{"compound": "K7Pt4(CN)16·6H2O", "space_group": "P-1", "method": "r²SCAN+rVV10", "E_f [eV per atom]": -0.45}